NiHfSi2 [#63] by r2SCAN+rVV10 => unit cell volume (16 atoms) 226.3 Å³
fcc gold by PET-OMat-S (machine-learned potential) => cell volume V 71.77 Å³, number of atoms in the cell 4, volume per atom 17.94 Å³
carbon ditelluride [#205] by rVV10 => unit cell volume (Z = 4) 264.5 Å³
SnPbBa2O6 [#123] by GGA-PBEsol => conventional cell volume (Z = 1) 149.8 Å³, volume per atom 14.98 Å³